DFT results

amorphous MgAl2O4, Y on Al's site, mean over sites; HSE06 (remark: this method failed its lab check; a learned potential made the glass; often metastable); transition level above valence band (0/-1) 5.50 eV; transition level below conduction band (0/-1) -0.33 eV
BeO in P42/mnm, Be vacancy; HSE06; transition level above valence band (-1/-2) 2.40 eV; transition level below conduction band (-1/-2) 6.74 eV
orthorhombic LaRhO3 (lanthanum rhodate) in #62, N atom occupying an O lattice site (N_O), site 8d at 0.2 0.55 0.7; HSE06; transition level above valence band (0/-1) 1.37 eV; transition level below conduction band (0/-1) 0.76 eV
orthorhombic Te2SeO7 in #31, F atom occupying an O lattice site (F_O), site 2a at 0 0.1 0.13; HSE06; transition level above valence band (+1/-1) 1.64 eV; transition level below conduction band (+1/-1) 2.91 eV
beta-indium monoselenide in #194, P atom occupying a Se lattice site (P_Se); r2SCAN+rVV10 with HSE06 band edges; transition level above valence band (0/-1) 0.23 eV; transition level below conduction band (0/-1) 0.97 eV
BaSi(PO4)2 in C2/m, N on O's site, site 8j at 0.02 0.25 0.33; r2SCAN with HSE06 band edges (remark: further charges may be stable); transition level above valence band (0/-1) 2.81 eV; transition level below conduction band (0/-1) 4.58 eV
tetragonal calcium aluminum telluride CaAl2Te4 in #125, Al-on-Te antisite (Al_Te); DD-RSH-CAM (remark: further charges may be stable); transition level above valence band (-1/-2) 2.04 eV; transition level below conduction band (-1/-2) 0.16 eV
2H-molybdenum disulfide in #194, vacancy-H pair (V_S–H_i); HSE06; transition level above valence band (+1/0) 0.13 eV; transition level below conduction band (+1/0) 1.31 eV; transition level above valence band (0/-1) 0.68 eV; transition level below conduction band (0/-1) 0.76 eV
Ga3AlN4 in Cm, O on N's site, site 2a at 0.44 0 0.77; r2SCAN with HSE06 band edges (remark: further charges may be stable); transition level above valence band (+1/0) 3.69 eV; transition level below conduction band (+1/0) 0.04 eV
monoclinic Cs2Ba3Cu2Sb2S10 in #12, P atom occupying a S lattice site (P_S), site 8j at 0.06 0.14 0.74; DD-RSH-CAM (remark: further charges may be stable); transition level above valence band (+1/0) 0.54 eV; transition level below conduction band (+1/0) 2.55 eV; transition level above valence band (0/-1) 1.83 eV; transition level below conduction band (0/-1) 1.26 eV; transition level above valence band (-1/-3) 2.52 eV; transition level below conduction band (-1/-3) 0.57 eV
Rb2NaHoF6 in I4/m, Ho on Na's site; HSE06 (remark: further charges may be stable; 4f levels left out); transition level above valence band (+2/+1) 7.63 eV; transition level below conduction band (+2/+1) 1.26 eV; transition level above valence band (+1/0) 7.96 eV; transition level below conduction band (+1/0) 0.93 eV
ZnO (zinc oxide), Mg interstitial (Mg_i); r2SCAN with HSE06 band edges (remark: further charges may be stable); transition level above valence band (+2/+1) 2.40 eV; transition level below conduction band (+2/+1) 0.13 eV; transition level below conduction band (+1/0) 0.03 eV
monoclinic cadmium zinc sulfide CdZn2S3 in #9, Zn-site vacancy (V_Zn), site 4a at 0.0 0.25 0.5; r2SCAN with HSE06 band edges; transition level above valence band (+2/0) 0.55 eV; transition level below conduction band (+2/0) 2.27 eV; transition level above valence band (-1/-2) 1.21 eV; transition level below conduction band (-1/-2) 1.61 eV
4H-silicon carbide, Mg-vacancy pair (Mg_Si–V_Si); r2SCAN (remark: Mg_Si–v_Si(-2) can rearrange into a lower defect; Mg_Si–v_Si(-3) can rearrange into a lower defect; Mg_Si–v_Si can rearrange into a lower defect); transition level above valence band (-2/-3) 1.76 eV
tetragonal YCuOSe in #129, O-site vacancy (V_O); DD-RSH-CAM (remark: further charges may be stable); transition level above valence band (+2/+1) 1.17 eV; transition level below conduction band (+2/+1) 1.84 eV; transition level above valence band (+1/0) 1.97 eV; transition level below conduction band (+1/0) 1.04 eV
fluorite calcium fluoride, La-vacancy pair (La_Ca–V_Ca); r2SCAN (remark: the host may rearrange around La_Ca–v_Ca(+2); a lower state of La_Ca–v_Ca(+2) may be missing; the host may rearrange around La_Ca–v_Ca(+1)); transition level above valence band (+2/+1) -0.30 eV